Calculations on triclinic C$_{13}$H$_{9}$NO$_{4}$ in P$\bar{1}$ with r2SCAN+rVV10 yield a B/G ratio of 2.88, a speed of sound (longitudinal) of 3.73 km/s, a transverse wave speed c$_{T}$ of 1.82 km/s, a mean sound velocity v$_{m}$ of 2.04 km/s, a Debye temperature θ$_{D}$ of 290 K and a minimum phonon thermal conductivity of 0.94 W m-1 K-1.

Calculations on Pd3Au3Zn2 in P-62m with r2SCAN (remark: metallic, and in good metals electrons carry most of the heat) yield a B/G ratio of 3.59, a speed of sound (longitudinal) of 3.90 km/s, a transverse wave speed c$_{T}$ of 1.76 km/s, a mean sound velocity v$_{m}$ of 1.98 km/s, a Debye temperature θ$_{D}$ of 236 K and a minimum phonon thermal conductivity of 0.66 W m-1 K-1.

Calculations on CaSnP in P4/nmm with r2SCAN+rVV10 (remark: metallic, and in good metals electrons carry most of the heat) yield a B/G ratio of 1.68, a speed of sound (longitudinal) of 4.81 km/s, a transverse wave speed c$_{T}$ of 2.77 km/s, a mean sound velocity v$_{m}$ of 3.08 km/s, a Debye temperature θ$_{D}$ of 312 K and a minimum phonon thermal conductivity of 0.67 W m-1 K-1.

With r2SCAN, we obtain for tetragonal Pt$_{9}$RhTi$_{2}$ in P4/mmm (remark: metallic, and in good metals electrons carry most of the heat) a B/G ratio of 2.49, a speed of sound (longitudinal) of 4.65 km/s, a transverse wave speed c$_{T}$ of 2.38 km/s, a mean sound velocity v$_{m}$ of 2.67 km/s, a Debye temperature θ$_{D}$ of 322 K and a minimum phonon thermal conductivity of 0.86 W m-1 K-1.

Calculations on trigonal Mo$_{3}$W$_{4}$V$_{2}$ in P$\bar{3}$m1 with r2SCAN (remark: metallic, and in good metals electrons carry most of the heat) yield a B/G ratio of 2.25, a speed of sound (longitudinal) of 5.70 km/s, a transverse wave speed c$_{T}$ of 3.01 km/s, a mean sound velocity v$_{m}$ of 3.37 km/s, a Debye temperature θ$_{D}$ of 405 K and a minimum phonon thermal conductivity of 1.1 W m-1 K-1.

Calculations on cubic ReYBa$_{2}$O$_{6}$ in Fm$\bar{3}$m with r2SCAN yield a B/G ratio of 2.26, a speed of sound (longitudinal) of 5.80 km/s, a transverse wave speed c$_{T}$ of 3.06 km/s, a mean sound velocity v$_{m}$ of 3.42 km/s, a Debye temperature θ$_{D}$ of 415 K and a minimum phonon thermal conductivity of 1.1 W m-1 K-1.

With r2SCAN, we obtain for Ba2ZnGe in P21/m (remark: metallic, and in good metals electrons carry most of the heat) a B/G ratio of 1.74, a speed of sound (longitudinal) of 2.89 km/s, a transverse wave speed c$_{T}$ of 1.65 km/s, a mean sound velocity v$_{m}$ of 1.83 km/s, a Debye temperature θ$_{D}$ of 167 K and a minimum phonon thermal conductivity of 0.32 W m-1 K-1.

Calculations on rhombohedral Mn$_{2}$S$_{3}$ in R$\bar{3}$ with r2SCAN (remark: metallic, and in good metals electrons carry most of the heat) yield a B/G ratio of 1.69, a speed of sound (longitudinal) of 4.92 km/s, a transverse wave speed c$_{T}$ of 2.83 km/s, a mean sound velocity v$_{m}$ of 3.14 km/s, a Debye temperature θ$_{D}$ of 354 K and a minimum phonon thermal conductivity of 0.84 W m-1 K-1.

Calculations on tetragonal ZnIr$_{5}$Ru$_{4}$ in P4/mmm with r2SCAN (remark: metallic, and in good metals electrons carry most of the heat) yield a B/G ratio of 1.68, a speed of sound (longitudinal) of 5.73 km/s, a transverse wave speed c$_{T}$ of 3.30 km/s, a mean sound velocity v$_{m}$ of 3.67 km/s, a Debye temperature θ$_{D}$ of 454 K and a minimum phonon thermal conductivity of 1.2 W m-1 K-1.

With r2SCAN, we obtain for CaSiN2 in I-42d a B/G ratio of 1.79, a speed of sound (longitudinal) of 8.86 km/s, a transverse wave speed c$_{T}$ of 5.02 km/s, a mean sound velocity v$_{m}$ of 5.58 km/s, a Debye temperature θ$_{D}$ of 726 K and a minimum phonon thermal conductivity of 2.0 W m-1 K-1.

Calculations on Cs2CdSnTe4 in I-42m with r2SCAN+rVV10 yield a B/G ratio of 1.76, a speed of sound (longitudinal) of 2.49 km/s, a transverse wave speed c$_{T}$ of 1.42 km/s, a mean sound velocity v$_{m}$ of 1.57 km/s, a Debye temperature θ$_{D}$ of 138 K and a minimum phonon thermal conductivity of 0.26 W m-1 K-1.

Calculations on monoclinic Mo$_{4}$WSc in C2/m with r2SCAN (remark: metallic, and in good metals electrons carry most of the heat) yield a B/G ratio of 2.19, a speed of sound (longitudinal) of 5.78 km/s, a transverse wave speed c$_{T}$ of 3.08 km/s, a mean sound velocity v$_{m}$ of 3.44 km/s, a Debye temperature θ$_{D}$ of 405 K and a minimum phonon thermal conductivity of 1.0 W m-1 K-1.

With r2SCAN, we obtain for tetragonal AlCu$_{7}$La$_{2}$ in P$\bar{4}$m2 (remark: metallic, and in good metals electrons carry most of the heat) a B/G ratio of 5.78, a speed of sound (longitudinal) of 3.98 km/s, a transverse wave speed c$_{T}$ of 1.49 km/s, a mean sound velocity v$_{m}$ of 1.69 km/s, a Debye temperature θ$_{D}$ of 194 K and a minimum phonon thermal conductivity of 0.58 W m-1 K-1.

With r2SCAN+U+rVV10, we obtain for monoclinic CrRbCl$_{3}$ in C2/c a B/G ratio of 2.44, a speed of sound (longitudinal) of 3.15 km/s, a transverse wave speed c$_{T}$ of 1.62 km/s, a mean sound velocity v$_{m}$ of 1.82 km/s, a Debye temperature θ$_{D}$ of 183 K and a minimum phonon thermal conductivity of 0.41 W m-1 K-1.

Calculations on hexagonal CoFeAs in P$\bar{6}$2m with r2SCAN (remark: metallic, and in good metals electrons carry most of the heat) yield a B/G ratio of 2.17, a speed of sound (longitudinal) of 5.55 km/s, a transverse wave speed c$_{T}$ of 2.97 km/s, a mean sound velocity v$_{m}$ of 3.31 km/s, a Debye temperature θ$_{D}$ of 425 K and a minimum phonon thermal conductivity of 1.2 W m-1 K-1.

With r2SCAN, we obtain for Sc4PdZn2Ga in R-3m (remark: metallic, and in good metals electrons carry most of the heat) a B/G ratio of 1.95, a speed of sound (longitudinal) of 5.29 km/s, a transverse wave speed c$_{T}$ of 2.92 km/s, a mean sound velocity v$_{m}$ of 3.25 km/s, a Debye temperature θ$_{D}$ of 367 K and a minimum phonon thermal conductivity of 0.89 W m-1 K-1.

With r2SCAN+rVV10, we obtain for triclinic C$_{10}$H$_{18}$MgN$_{12}$O$_{6}$ in P$\bar{1}$ a B/G ratio of 3.68, a speed of sound (longitudinal) of 4.40 km/s, a transverse wave speed c$_{T}$ of 1.96 km/s, a mean sound velocity v$_{m}$ of 2.22 km/s, a Debye temperature θ$_{D}$ of 318 K and a minimum phonon thermal conductivity of 1.1 W m-1 K-1.

Calculations on La4IrPtSe2 in P2/m with r2SCAN+rVV10 (remark: metallic, and in good metals electrons carry most of the heat) yield a B/G ratio of 2.59, a speed of sound (longitudinal) of 3.69 km/s, a transverse wave speed c$_{T}$ of 1.86 km/s, a mean sound velocity v$_{m}$ of 2.09 km/s, a Debye temperature θ$_{D}$ of 205 K and a minimum phonon thermal conductivity of 0.45 W m-1 K-1.

With r2SCAN, we obtain for monoclinic Ti$_{3}$Bi$_{4}$O$_{12}$ a B/G ratio of 1.57, a speed of sound (longitudinal) of 4.42 km/s, a transverse wave speed c$_{T}$ of 2.60 km/s, a mean sound velocity v$_{m}$ of 2.88 km/s, a Debye temperature θ$_{D}$ of 365 K and a minimum phonon thermal conductivity of 0.97 W m-1 K-1.

Calculations on monoclinic ordered Ba$_{1.5}$Ca$_{0.5}$LaTe$_{3}$ in C2/m with r2SCAN+rVV10 (remark: metallic, and in good metals electrons carry most of the heat) yield a B/G ratio of 1.82, a speed of sound (longitudinal) of 3.64 km/s, a transverse wave speed c$_{T}$ of 2.05 km/s, a mean sound velocity v$_{m}$ of 2.28 km/s, a Debye temperature θ$_{D}$ of 203 K and a minimum phonon thermal conductivity of 0.38 W m-1 K-1.

With r2SCAN, we obtain for orthorhombic PdRh$_{3}$Si$_{2}$ in Pmc2$_{1}$ (remark: metallic, and in good metals electrons carry most of the heat) a B/G ratio of 3.75, a speed of sound (longitudinal) of 5.54 km/s, a transverse wave speed c$_{T}$ of 2.46 km/s, a mean sound velocity v$_{m}$ of 2.77 km/s, a Debye temperature θ$_{D}$ of 347 K and a minimum phonon thermal conductivity of 1.0 W m-1 K-1.

With r2SCAN, we obtain for orthorhombic SnTi$_{5}$N in Immm (remark: metallic, and in good metals electrons carry most of the heat) a B/G ratio of 1.64, a speed of sound (longitudinal) of 6.58 km/s, a transverse wave speed c$_{T}$ of 3.82 km/s, a mean sound velocity v$_{m}$ of 4.24 km/s, a Debye temperature θ$_{D}$ of 507 K and a minimum phonon thermal conductivity of 1.3 W m-1 K-1.

With r2SCAN, we obtain for SrCaLaSbO6 in P-1 a B/G ratio of 2.25, a speed of sound (longitudinal) of 6.15 km/s, a transverse wave speed c$_{T}$ of 3.25 km/s, a mean sound velocity v$_{m}$ of 3.63 km/s, a Debye temperature θ$_{D}$ of 443 K and a minimum phonon thermal conductivity of 1.2 W m-1 K-1.

Calculations on tetragonal HfMgSc$_{4}$ in P4/mmm with r2SCAN (remark: metallic, and in good metals electrons carry most of the heat) yield a B/G ratio of 1.68, a speed of sound (longitudinal) of 4.93 km/s, a transverse wave speed c$_{T}$ of 2.84 km/s, a mean sound velocity v$_{m}$ of 3.15 km/s, a Debye temperature θ$_{D}$ of 326 K and a minimum phonon thermal conductivity of 0.71 W m-1 K-1.

Calculations on orthorhombic SnCoFe$_{2}$C in Cmmm with r2SCAN (remark: metallic, and in good metals electrons carry most of the heat) yield a B/G ratio of 2.06, a speed of sound (longitudinal) of 5.79 km/s, a transverse wave speed c$_{T}$ of 3.14 km/s, a mean sound velocity v$_{m}$ of 3.51 km/s, a Debye temperature θ$_{D}$ of 459 K and a minimum phonon thermal conductivity of 1.3 W m-1 K-1.

With r2SCAN+rVV10, we obtain for orthorhombic CdKCl$_{3}$ in Pnma a B/G ratio of 2.09, a speed of sound (longitudinal) of 3.62 km/s, a transverse wave speed c$_{T}$ of 1.96 km/s, a mean sound velocity v$_{m}$ of 2.19 km/s, a Debye temperature θ$_{D}$ of 222 K and a minimum phonon thermal conductivity of 0.49 W m-1 K-1.

Calculations on Gd5Ru19P12 in P-62m with r2SCAN (remark: metallic, and in good metals electrons carry most of the heat) yield a B/G ratio of 2.32, a speed of sound (longitudinal) of 6.03 km/s, a transverse wave speed c$_{T}$ of 3.15 km/s, a mean sound velocity v$_{m}$ of 3.53 km/s, a Debye temperature θ$_{D}$ of 427 K and a minimum phonon thermal conductivity of 1.1 W m-1 K-1.

With r2SCAN, we obtain for orthorhombic Ga$_{5}$Co$_{6}$Ge in Cmmm (remark: metallic, and in good metals electrons carry most of the heat) a B/G ratio of 2.15, a speed of sound (longitudinal) of 5.74 km/s, a transverse wave speed c$_{T}$ of 3.08 km/s, a mean sound velocity v$_{m}$ of 3.44 km/s, a Debye temperature θ$_{D}$ of 451 K and a minimum phonon thermal conductivity of 1.3 W m-1 K-1.

With r2SCAN, we obtain for rhombohedral In$_{2}$Zn$_{2}$Ca$_{2}$Sr in R$\bar{3}$m (remark: metallic, and in good metals electrons carry most of the heat) a B/G ratio of 1.33, a speed of sound (longitudinal) of 3.94 km/s, a transverse wave speed c$_{T}$ of 2.42 km/s, a mean sound velocity v$_{m}$ of 2.67 km/s, a Debye temperature θ$_{D}$ of 261 K and a minimum phonon thermal conductivity of 0.53 W m-1 K-1.

With r2SCAN, we obtain for monoclinic ordered ZrGe$_{0.25}$Si$_{0.75}$ in Pm (remark: metallic, and in good metals electrons carry most of the heat) a B/G ratio of 1.55, a speed of sound (longitudinal) of 6.68 km/s, a transverse wave speed c$_{T}$ of 3.93 km/s, a mean sound velocity v$_{m}$ of 4.36 km/s, a Debye temperature θ$_{D}$ of 495 K and a minimum phonon thermal conductivity of 1.2 W m-1 K-1.

With r2SCAN, we obtain for monoclinic Sn$_{3}$IrLa$_{2}$ in Cm (remark: metallic, and in good metals electrons carry most of the heat) a B/G ratio of 2.61, a speed of sound (longitudinal) of 3.52 km/s, a transverse wave speed c$_{T}$ of 1.77 km/s, a mean sound velocity v$_{m}$ of 1.99 km/s, a Debye temperature θ$_{D}$ of 199 K and a minimum phonon thermal conductivity of 0.44 W m-1 K-1.

Calculations on monoclinic Ag$_{2}$PtPd$_{6}$ in C2/m with r2SCAN (remark: metallic, and in good metals electrons carry most of the heat) yield a B/G ratio of 3.51, a speed of sound (longitudinal) of 4.27 km/s, a transverse wave speed c$_{T}$ of 1.94 km/s, a mean sound velocity v$_{m}$ of 2.19 km/s, a Debye temperature θ$_{D}$ of 261 K and a minimum phonon thermal conductivity of 0.73 W m-1 K-1.